{"compound": "KBiSTe", "space_group": "R3m", "method": "PET-OMAD-S (machine-learned potential)", "bulk modulus [GPa]": 30}
{"compound": "ThPSe", "space_group": "P4/nmm", "method": "DFT (r2SCAN)", "bulk modulus [GPa]": 94}
{"compound": "rubidium hexahydroxostannate", "space_group": "R-3", "method": "DFT (r2SCAN)", "bulk modulus [GPa]": 32}
{"compound": "fluorite-type dysprosium dihydride", "method": "DFT (r2SCAN)", "bulk modulus [GPa]": 89}
{"compound": "BaSr3Cd2Sb4", "space_group": "Cm", "method": "DFT (PBEsol)", "bulk modulus [GPa]": 35}
{"compound": "SrAuGa2Sn", "space_group": "Imm2", "method": "DFT (PBEsol)", "bulk modulus [GPa]": 63}
{"compound": "RbBiO3", "space_group": "Pn-3", "method": "DFT (r2SCAN)", "bulk modulus [GPa]": 66}
{"compound": "CoPt2Ni3", "space_group": "P3m1", "method": "DFT (PBEsol)", "bulk modulus [GPa]": 244}